With r2SCAN and HSE06, we obtain for GdY7O12 in I212121 a maximum longitudinal piezoelectric stress coefficient of 0.00 C m⁻², a max. longitudinal piezo coefficient d of 0.0 pC/N, a maximum shear piezoelectric charge constant of 0.1 pC/N, a magnitude of the hydrostatic piezoelectric coefficient d_h of 0.0 pC/N, a maximum longitudinal piezoelectric voltage coefficient g_33* of 0.2 mV m/N and a highest thickness coupling coefficient k_t² of 0.0 %.
Calculations on BF5In2 in Cm with r2SCAN+rVV10 and r2SCAN yield a maximum longitudinal piezoelectric stress coefficient of 0.41 C m⁻², a magnitude of the hydrostatic piezoelectric coefficient d_h of 8.6 pC/N, a maximum longitudinal piezoelectric voltage coefficient g_33* of 150 mV m/N, a highest thickness coupling coefficient k_t² of 3.5 %, a thin-film piezo coefficient e31f (max.) of 0.53 C m⁻² and a highest piezoelectric harvester figure of merit of 1.7 GPa.
With r2SCAN+U and HSE06, we obtain for MnMoNbO6 in P4_2nm a maximum longitudinal piezoelectric stress coefficient of 3.21 C m⁻², a max. longitudinal piezo coefficient d of 24.9 pC/N, a maximum shear piezoelectric charge constant of 64.6 pC/N, a magnitude of the hydrostatic piezoelectric coefficient d_h of 0.2 pC/N, a maximum longitudinal piezoelectric voltage coefficient g_33* of 24.3 mV m/N and a highest thickness coupling coefficient k_t² of 3.9 %.
Calculations on BeMgTe2 in P-4m2 with r2SCAN+rVV10 and r2SCAN yield a maximum longitudinal piezoelectric stress coefficient of 0.03 C m⁻², a max. longitudinal piezo coefficient d of 0.8 pC/N, a maximum shear piezoelectric charge constant of 2.9 pC/N, a magnitude of the hydrostatic piezoelectric coefficient d_h of 0.0 pC/N, a maximum longitudinal piezoelectric voltage coefficient g_33* of 10.8 mV m/N and a highest thickness coupling coefficient k_t² of 0.0 %.
With r²SCAN, we obtain for Ge3N4 in I-43d a maximum longitudinal piezoelectric stress coefficient of 0.28 C m⁻², a max. longitudinal piezo coefficient d of 0.9 pC/N, a maximum shear piezoelectric charge constant of 1.5 pC/N, a magnitude of the hydrostatic piezoelectric coefficient d_h of 0.0 pC/N, a maximum longitudinal piezoelectric voltage coefficient g_33* of 8.7 mV m/N and a highest thickness coupling coefficient k_t² of 0.2 %.
With r2SCAN+U and HSE06, we obtain for FeLiO4Si in Pc a maximum longitudinal piezoelectric stress coefficient of 0.71 C m⁻², a max. longitudinal piezo coefficient d of 8.4 pC/N, a maximum shear piezoelectric charge constant of 11.9 pC/N, a magnitude of the hydrostatic piezoelectric coefficient d_h of 2.7 pC/N, a maximum longitudinal piezoelectric voltage coefficient g_33* of 129 mV m/N and a highest thickness coupling coefficient k_t² of 7.7 %.
Calculations on AlInMnTe4 in I-4 with r2SCAN+rVV10 and PBEsol+U yield a maximum longitudinal piezoelectric stress coefficient of 0.11 C m⁻², a max. longitudinal piezo coefficient d of 2.7 pC/N, a maximum shear piezoelectric charge constant of 6.8 pC/N, a magnitude of the hydrostatic piezoelectric coefficient d_h of 0.0 pC/N, a maximum longitudinal piezoelectric voltage coefficient g_33* of 27.8 mV m/N and a highest thickness coupling coefficient k_t² of 0.2 %.
Calculations on Ba2ZnSe2F2 in P-4m2 with r²SCAN yield a maximum longitudinal piezoelectric stress coefficient of 0.01 C m⁻², a max. longitudinal piezo coefficient d of 0.1 pC/N, a maximum shear piezoelectric charge constant of 1.0 pC/N, a magnitude of the hydrostatic piezoelectric coefficient d_h of 0.0 pC/N, a maximum longitudinal piezoelectric voltage coefficient g_33* of 0.7 mV m/N and a highest thickness coupling coefficient k_t² of 0.0 %.
Calculations on FNbO4Zr in P222_1 with r²SCAN yield a maximum longitudinal piezoelectric stress coefficient of 0.05 C m⁻², a max. longitudinal piezo coefficient d of 0.4 pC/N, a maximum shear piezoelectric charge constant of 2.0 pC/N, a magnitude of the hydrostatic piezoelectric coefficient d_h of 0.0 pC/N, a maximum longitudinal piezoelectric voltage coefficient g_33* of 2.0 mV m/N and a highest thickness coupling coefficient k_t² of 0.0 %.
Calculations on FHO3S in P2_12_12_1 with r2SCAN+rVV10 and r2SCAN yield a maximum longitudinal piezoelectric stress coefficient of 0.00 C m⁻², a max. longitudinal piezo coefficient d of 0.2 pC/N, a maximum shear piezoelectric charge constant of 1.6 pC/N, a magnitude of the hydrostatic piezoelectric coefficient d_h of 0.0 pC/N, a maximum longitudinal piezoelectric voltage coefficient g_33* of 6.0 mV m/N and a highest thickness coupling coefficient k_t² of 0.0 %.
Calculations on Ca2GaAlO5 in Ima2 with r²SCAN yield a maximum longitudinal piezoelectric stress coefficient of 0.76 C m⁻², a max. longitudinal piezo coefficient d of 4.8 pC/N, a maximum shear piezoelectric charge constant of 8.7 pC/N, a magnitude of the hydrostatic piezoelectric coefficient d_h of 0.8 pC/N, a maximum longitudinal piezoelectric voltage coefficient g_33* of 35.5 mV m/N and a highest thickness coupling coefficient k_t² of 1.7 %.
With r2SCAN and HSE06, we obtain for Ca7CuO12Pt2 in C2 a maximum longitudinal piezoelectric stress coefficient of 0.49 C m⁻², a max. longitudinal piezo coefficient d of 3.1 pC/N, a maximum shear piezoelectric charge constant of 4.3 pC/N, a magnitude of the hydrostatic piezoelectric coefficient d_h of 2.4 pC/N, a maximum longitudinal piezoelectric voltage coefficient g_33* of 25.1 mV m/N and a highest thickness coupling coefficient k_t² of 1.0 %.
Calculations on F6MgSnZn in P312 with r²SCAN yield a maximum longitudinal piezoelectric stress coefficient of 0.38 C m⁻², a max. longitudinal piezo coefficient d of 10.0 pC/N, a maximum shear piezoelectric charge constant of 21.9 pC/N, a magnitude of the hydrostatic piezoelectric coefficient d_h of 0.0 pC/N, a maximum longitudinal piezoelectric voltage coefficient g_33* of 50.7 mV m/N and a highest thickness coupling coefficient k_t² of 0.6 %.
With r²SCAN, we obtain for AgAlGeS4 in I-4 a maximum longitudinal piezoelectric stress coefficient of 0.21 C m⁻², a max. longitudinal piezo coefficient d of 4.3 pC/N, a maximum shear piezoelectric charge constant of 8.9 pC/N, a magnitude of the hydrostatic piezoelectric coefficient d_h of 0.0 pC/N, a maximum longitudinal piezoelectric voltage coefficient g_33* of 60.7 mV m/N and a highest thickness coupling coefficient k_t² of 0.9 %.
With r²SCAN, we obtain for Ga2Mg3S6 in R3 a maximum longitudinal piezoelectric stress coefficient of 0.23 C m⁻², a max. longitudinal piezo coefficient d of 5.5 pC/N, a maximum shear piezoelectric charge constant of 10.2 pC/N, a magnitude of the hydrostatic piezoelectric coefficient d_h of 1.5 pC/N, a maximum longitudinal piezoelectric voltage coefficient g_33* of 80.8 mV m/N and a highest thickness coupling coefficient k_t² of 1.1 %.
With r²SCAN, we obtain for BF4Li in P3_121 a maximum longitudinal piezoelectric stress coefficient of 0.08 C m⁻², a max. longitudinal piezo coefficient d of 9.9 pC/N, a magnitude of the hydrostatic piezoelectric coefficient d_h of 0.0 pC/N, a maximum longitudinal piezoelectric voltage coefficient g_33* of 269 mV m/N, a highest thickness coupling coefficient k_t² of 1.3 % and a maximum thickness-shear electromechanical coupling coefficient k² of 5.8 %.